DFT results

Crystal, Space group, Functional, Result
MgHf2Cu6, P6/mmm, r2SCAN meta-GGA, absolute value of eQV_zz/h at the hafnium nucleus 296 MHz; highest nuclear quadrupole resonance frequency of hafnium 63.4 MHz; principal component of the electric field gradient at the copper site 5.91 ×10²¹ V/m²; EFG asymmetry (Cu) 0.62; absolute value of eQV_zz/h at the copper nucleus 31.4 MHz; highest nuclear quadrupole resonance frequency of copper 16.7 MHz
BiInNi₂Hf₂, I4̄2d, r2SCAN meta-GGA, absolute value of eQV_zz/h at the nickel nucleus 13.7 MHz; highest nuclear quadrupole resonance frequency of nickel 7.77 MHz; principal component of the electric field gradient at the indium site -1.81 ×10²¹ V/m²; EFG asymmetry (In) 0.00; absolute value of eQV_zz/h at the indium nucleus 33.8 MHz; highest nuclear quadrupole resonance frequency of indium 5.64 MHz
NbTiNaSe₄, Cm, r2SCAN meta-GGA, absolute value of eQV_zz/h at the titanium nucleus 13.9 MHz; highest nuclear quadrupole resonance frequency of titanium 2.97 MHz; principal component of the electric field gradient at the niobium site -5.77 ×10²¹ V/m²; EFG asymmetry (Nb) 0.21; absolute value of eQV_zz/h at the niobium nucleus 44.7 MHz; highest nuclear quadrupole resonance frequency of niobium 7.42 MHz
In₂ZnRhBa, P4/mmm, r2SCAN meta-GGA, absolute value of eQV_zz/h at the indium nucleus 545 MHz; highest nuclear quadrupole resonance frequency of indium 90.8 MHz
Cu₂K₂RbCl₆, C2/m, r²SCAN+U+rVV10, absolute value of eQV_zz/h at the potassium nucleus 0.779 MHz; highest nuclear quadrupole resonance frequency of potassium 0.406 MHz; principal component of the electric field gradient at the copper site -4.25 ×10²¹ V/m²; EFG asymmetry (Cu) 0.57; absolute value of eQV_zz/h at the copper nucleus 22.6 MHz; highest nuclear quadrupole resonance frequency of copper 11.9 MHz
AlPd₉V₂, P4/mmm, r2SCAN meta-GGA, absolute value of eQV_zz/h at the aluminum nucleus 0.343 MHz; highest nuclear quadrupole resonance frequency of aluminum 0.103 MHz
Ga₂Nb₂Zr, P4/mbm, r2SCAN meta-GGA, absolute value of eQV_zz/h at the niobium nucleus 32.5 MHz; highest nuclear quadrupole resonance frequency of niobium 5.33 MHz; principal component of the electric field gradient at the gallium site -2.40 ×10²¹ V/m²; EFG asymmetry (Ga) 0.43; absolute value of eQV_zz/h at the gallium nucleus 9.91 MHz; highest nuclear quadrupole resonance frequency of gallium 5.11 MHz
Ba2Mg3In, R-3m, r2SCAN meta-GGA, absolute value of eQV_zz/h at the magnesium nucleus 1.25 MHz; highest nuclear quadrupole resonance frequency of magnesium 0.374 MHz; principal component of the electric field gradient at the indium site 7.78 ×10²¹ V/m²; EFG asymmetry (In) 0.00; absolute value of eQV_zz/h at the indium nucleus 145 MHz; highest nuclear quadrupole resonance frequency of indium 24.2 MHz
Ti3Nb2Ga, P-3m1, r2SCAN meta-GGA, absolute value of eQV_zz/h at the gallium nucleus 7.70 MHz; highest nuclear quadrupole resonance frequency of gallium 3.85 MHz
ZrBaI₆, C2/m, r²SCAN+rVV10, absolute value of eQV_zz/h at the zirconium nucleus 3.55 MHz; highest nuclear quadrupole resonance frequency of zirconium 1.01 MHz
Ti₄As₃, I4̄3d, r2SCAN meta-GGA, absolute value of eQV_zz/h at the arsenic nucleus 40.2 MHz; highest nuclear quadrupole resonance frequency of arsenic 20.1 MHz
Cs5SbSe4Br2, Amm2, r²SCAN+rVV10, absolute value of eQV_zz/h at the bromine nucleus 22.9 MHz; highest nuclear quadrupole resonance frequency of bromine 11.5 MHz
Ta₂HfScC₄, P2/m, r2SCAN meta-GGA, absolute value of eQV_zz/h at the hafnium nucleus 217 MHz; highest nuclear quadrupole resonance frequency of hafnium 46.4 MHz
CaSrSe₂, P4/mmm, r²SCAN+rVV10, absolute value of eQV_zz/h at the calcium nucleus 0.058 MHz; highest nuclear quadrupole resonance frequency of calcium 0.012 MHz
ZnRh₅Mg₂Si₂, P4/mbm, r2SCAN meta-GGA, absolute value of eQV_zz/h at the zinc nucleus 2.72 MHz; highest nuclear quadrupole resonance frequency of zinc 0.816 MHz; principal component of the electric field gradient at the silicon site 1.36 ×10²¹ V/m²; EFG asymmetry (Si) 0.62
BiNaGeCl₆, P4₂nm, r²SCAN+rVV10, absolute value of eQV_zz/h at the bismuth nucleus 56.9 MHz; highest nuclear quadrupole resonance frequency of bismuth 9.23 MHz; principal component of the electric field gradient at the germanium site -1.19 ×10²¹ V/m²; EFG asymmetry (Ge) 0.23; absolute value of eQV_zz/h at the germanium nucleus 5.66 MHz; highest nuclear quadrupole resonance frequency of germanium 0.939 MHz
Mo₂CuSbO₈, C2/c, r2SCAN meta-GGA, absolute value of eQV_zz/h at the molybdenum nucleus 5.22 MHz; highest nuclear quadrupole resonance frequency of molybdenum 1.45 MHz; principal component of the electric field gradient at the antimony site -34.9 ×10²¹ V/m²; EFG asymmetry (Sb) 0.34; absolute value of eQV_zz/h at the antimony nucleus 459 MHz; highest nuclear quadrupole resonance frequency of antimony 135 MHz
Zn₆Au₁₂Ge, R3̄, r2SCAN meta-GGA, absolute value of eQV_zz/h at the germanium nucleus 13.8 MHz; highest nuclear quadrupole resonance frequency of germanium 2.30 MHz
Hf4InAsN2, P-6m2, r2SCAN meta-GGA, absolute value of eQV_zz/h at the arsenic nucleus 17.8 MHz; highest nuclear quadrupole resonance frequency of arsenic 8.88 MHz; principal component of the electric field gradient at the nitrogen site -0.36 ×10²¹ V/m²; EFG asymmetry (N) 0.00; absolute value of eQV_zz/h at the nitrogen nucleus 0.177 MHz; highest nuclear quadrupole resonance frequency of nitrogen 0.133 MHz
thorium titanate (ThTi₂O₆), C2/c, r2SCAN meta-GGA, absolute value of eQV_zz/h at the titanium nucleus 16.9 MHz; highest nuclear quadrupole resonance frequency of titanium 3.38 MHz
ZnCr2O4, Fd-3m, r²SCAN+U, absolute value of eQV_zz/h at the chromium nucleus 2.51 MHz; highest nuclear quadrupole resonance frequency of chromium 1.28 MHz; principal component of the electric field gradient at the oxygen site 2.13 ×10²¹ V/m²; EFG asymmetry (O) 0.01; absolute value of eQV_zz/h at the oxygen nucleus 1.32 MHz; highest nuclear quadrupole resonance frequency of oxygen 0.396 MHz
CuNaF₂, R3̄m, r2SCAN meta-GGA, absolute value of eQV_zz/h at the copper nucleus 28.1 MHz; highest nuclear quadrupole resonance frequency of copper 14.0 MHz; principal component of the electric field gradient at the fluorine site 9.49 ×10²¹ V/m²; EFG asymmetry (F) 0.00
Zn₄Pt₂Ca, P4₂/mnm, r2SCAN meta-GGA, absolute value of eQV_zz/h at the zinc nucleus 18.6 MHz; highest nuclear quadrupole resonance frequency of zinc 5.52 MHz
TcHg₂NaO₄, I4̄m2, r²SCAN+rVV10, absolute value of eQV_zz/h at the technetium nucleus 2.32 MHz; highest nuclear quadrupole resonance frequency of technetium 0.387 MHz; principal component of the electric field gradient at the oxygen site 3.05 ×10²¹ V/m²; EFG asymmetry (O) 0.03; absolute value of eQV_zz/h at the oxygen nucleus 1.89 MHz; highest nuclear quadrupole resonance frequency of oxygen 0.566 MHz
Sc5Ga2Ge, I4/mcm, r2SCAN meta-GGA, absolute value of eQV_zz/h at the germanium nucleus 7.75 MHz; highest nuclear quadrupole resonance frequency of germanium 1.29 MHz
RuNi₆V₂, C2/m, r2SCAN meta-GGA, absolute value of eQV_zz/h at the ruthenium nucleus 116 MHz; highest nuclear quadrupole resonance frequency of ruthenium 34.7 MHz
Na₄OIBr, I4mm, r2SCAN meta-GGA, absolute value of eQV_zz/h at the iodine nucleus 10.6 MHz; highest nuclear quadrupole resonance frequency of iodine 3.19 MHz; principal component of the electric field gradient at the bromine site -0.69 ×10²¹ V/m²; EFG asymmetry (Br) 0.00; absolute value of eQV_zz/h at the bromine nucleus 5.15 MHz; highest nuclear quadrupole resonance frequency of bromine 2.58 MHz
ZnBi₂O₆, P3̄1m, r2SCAN meta-GGA, absolute value of eQV_zz/h at the zinc nucleus 2.35 MHz; highest nuclear quadrupole resonance frequency of zinc 0.705 MHz; principal component of the electric field gradient at the oxygen site -13.4 ×10²¹ V/m²; EFG asymmetry (O) 0.20; absolute value of eQV_zz/h at the oxygen nucleus 8.31 MHz; highest nuclear quadrupole resonance frequency of oxygen 2.47 MHz
Nb₂TaS₆, C2/m, r²SCAN+rVV10, absolute value of eQV_zz/h at the niobium nucleus 48.1 MHz; highest nuclear quadrupole resonance frequency of niobium 7.98 MHz
NiCaSi₂, R3̄m, r2SCAN meta-GGA, absolute value of eQV_zz/h at the nickel nucleus 2.41 MHz; highest nuclear quadrupole resonance frequency of nickel 1.20 MHz; principal component of the electric field gradient at the silicon site 0.18 ×10²¹ V/m²; EFG asymmetry (Si) 0.00
AlBiO₃, R3̄c, r2SCAN meta-GGA, absolute value of eQV_zz/h at the aluminum nucleus 0.950 MHz; highest nuclear quadrupole resonance frequency of aluminum 0.285 MHz; principal component of the electric field gradient at the oxygen site 1.05 ×10²¹ V/m²; EFG asymmetry (O) 0.16; absolute value of eQV_zz/h at the oxygen nucleus 0.651 MHz; highest nuclear quadrupole resonance frequency of oxygen 0.194 MHz
CuPt₄Pd₄, I4/mmm, r2SCAN meta-GGA, absolute value of eQV_zz/h at the copper nucleus 3.97 MHz; highest nuclear quadrupole resonance frequency of copper 1.98 MHz